Simulation summary

Crystal & Space group & Functional & Volume of the conventional unit cell (16 atoms) [Å³] \\
\hline
MgSnN2 & Pna21 & MACE-MPA-0 (machine-learned potential) & 229.7 \\